Compound, Space group, Functional, Result
Zr5Ga2Se2, Cmce, r2SCAN, electric field gradient V_zz at Ga 3.34 ×10²¹ V/m²; (V_xx − V_yy)/V_zz at the Ga site 0.14; unsigned quadrupole coupling constant (QCC) of Ga 13.8 MHz; highest zero-field quadrupole resonance frequency of the Ga nuclei 6.92 MHz; electric field gradient V_zz at Se 1.86 ×10²¹ V/m²; (V_xx − V_yy)/V_zz at the Se site 0.71
Ni2PtTi3, "P2/m, no. 10", r2SCAN, electric field gradient V_zz at Ni 1.77 ×10²¹ V/m²; (V_xx − V_yy)/V_zz at the Ni site 0.51; unsigned quadrupole coupling constant (QCC) of Ni 6.92 MHz; highest zero-field quadrupole resonance frequency of the Ni nuclei 3.61 MHz
Se4SnSrZn, "Ama2, no. 40", r²SCAN+rVV10, electric field gradient V_zz at Sr 2.71 ×10²¹ V/m²; (V_xx − V_yy)/V_zz at the Sr site 0.65; unsigned quadrupole coupling constant (QCC) of Sr 20.0 MHz; highest zero-field quadrupole resonance frequency of the Sr nuclei 3.22 MHz; electric field gradient V_zz at Zn -3.07 ×10²¹ V/m²; (V_xx − V_yy)/V_zz at the Zn site 0.80
AuBr2ClFr, "I4/mmm, no. 139", r²SCAN+rVV10, electric field gradient V_zz at Fr -0.95 ×10²¹ V/m²; (V_xx − V_yy)/V_zz at the Fr site 0.00; electric field gradient V_zz at Br 56.2 ×10²¹ V/m²; (V_xx − V_yy)/V_zz at the Br site 0.06; unsigned quadrupole coupling constant (QCC) of Br 419 MHz; highest zero-field quadrupole resonance frequency of the Br nuclei 210 MHz
BePo2Rb2, "Ibam, no. 72", r²SCAN+rVV10, electric field gradient V_zz at Rb -2.15 ×10²¹ V/m²; (V_xx − V_yy)/V_zz at the Rb site 0.91; unsigned quadrupole coupling constant (QCC) of Rb 6.94 MHz; highest zero-field quadrupole resonance frequency of the Rb nuclei 3.92 MHz; electric field gradient V_zz at Be 0.036 ×10²¹ V/m²; (V_xx − V_yy)/V_zz at the Be site 0.02
Cu2H3KO10Se2, "C2/m, no. 12", r²SCAN+U, electric field gradient V_zz at K -0.90 ×10²¹ V/m²; (V_xx − V_yy)/V_zz at the K site 0.33; unsigned quadrupole coupling constant (QCC) of K 1.31 MHz; highest zero-field quadrupole resonance frequency of the K nuclei 0.667 MHz; electric field gradient V_zz at Cu -20.5 ×10²¹ V/m²; (V_xx − V_yy)/V_zz at the Cu site 0.20
RuYZn, "Imma, no. 74", r2SCAN, electric field gradient V_zz at Zn 7.14 ×10²¹ V/m²; (V_xx − V_yy)/V_zz at the Zn site 0.92; unsigned quadrupole coupling constant (QCC) of Zn 21.1 MHz; highest zero-field quadrupole resonance frequency of the Zn nuclei 5.65 MHz
Al12Cu7La2, "P-3, no. 147", r2SCAN, electric field gradient V_zz at La -6.92 ×10²¹ V/m²; (V_xx − V_yy)/V_zz at the La site 0.00; unsigned quadrupole coupling constant (QCC) of La 34.5 MHz; highest zero-field quadrupole resonance frequency of the La nuclei 7.39 MHz
Bi2Ga2La5, "Cmce, no. 64", r²SCAN+rVV10, electric field gradient V_zz at Ga 4.96 ×10²¹ V/m²; (V_xx − V_yy)/V_zz at the Ga site 0.14; unsigned quadrupole coupling constant (QCC) of Ga 20.5 MHz; highest zero-field quadrupole resonance frequency of the Ga nuclei 10.3 MHz; electric field gradient V_zz at Bi 10.8 ×10²¹ V/m²; (V_xx − V_yy)/V_zz at the Bi site 0.57
C3Ce2Mn2, "C2/m, no. 12", r2SCAN, electric field gradient V_zz at Mn -1.97 ×10²¹ V/m²; (V_xx − V_yy)/V_zz at the Mn site 0.18; unsigned quadrupole coupling constant (QCC) of Mn 15.7 MHz; highest zero-field quadrupole resonance frequency of the Mn nuclei 4.68 MHz
AgAsFr2S4, "P-1, no. 2", r²SCAN+rVV10, electric field gradient V_zz at Ag 9.77 ×10²¹ V/m²; (V_xx − V_yy)/V_zz at the Ag site 0.47; electric field gradient V_zz at As -2.13 ×10²¹ V/m²; (V_xx − V_yy)/V_zz at the As site 0.88; unsigned quadrupole coupling constant (QCC) of As 16.0 MHz; highest zero-field quadrupole resonance frequency of the As nuclei 8.98 MHz
Cu6SnGe, Pmm2, r2SCAN, electric field gradient V_zz at Sn 2.53 ×10²¹ V/m²; (V_xx − V_yy)/V_zz at the Sn site 0.24; electric field gradient V_zz at Ge -2.41 ×10²¹ V/m²; (V_xx − V_yy)/V_zz at the Ge site 0.79; unsigned quadrupole coupling constant (QCC) of Ge 11.4 MHz; highest zero-field quadrupole resonance frequency of the Ge nuclei 1.80 MHz
CdCsSmTe3, "Cmcm, no. 63", r²SCAN+rVV10, electric field gradient V_zz at Cs 2.52 ×10²¹ V/m²; (V_xx − V_yy)/V_zz at the Cs site 0.28; unsigned quadrupole coupling constant (QCC) of Cs 0.209 MHz; highest zero-field quadrupole resonance frequency of the Cs nuclei 0.044 MHz; electric field gradient V_zz at Cd -5.17 ×10²¹ V/m²; (V_xx − V_yy)/V_zz at the Cd site 0.38
CrFePd6, P4/mmm, r2SCAN, electric field gradient V_zz at Cr -0.38 ×10²¹ V/m²; (V_xx − V_yy)/V_zz at the Cr site 0.00; unsigned quadrupole coupling constant (QCC) of Cr 1.39 MHz; highest zero-field quadrupole resonance frequency of the Cr nuclei 0.696 MHz; electric field gradient V_zz at Fe -0.82 ×10²¹ V/m²; (V_xx − V_yy)/V_zz at the Fe site 0.00
Tl2NbOCl5, I4mm, r²SCAN+rVV10, electric field gradient V_zz at Tl -5.56 ×10²¹ V/m²; (V_xx − V_yy)/V_zz at the Tl site 0.90; electric field gradient V_zz at Nb -13.3 ×10²¹ V/m²; (V_xx − V_yy)/V_zz at the Nb site 0.00; unsigned quadrupole coupling constant (QCC) of Nb 103 MHz; highest zero-field quadrupole resonance frequency of the Nb nuclei 17.2 MHz
Mg3Ga12Sn, P4/mmm, r2SCAN, electric field gradient V_zz at Sn 9.35 ×10²¹ V/m²; (V_xx − V_yy)/V_zz at the Sn site 0.00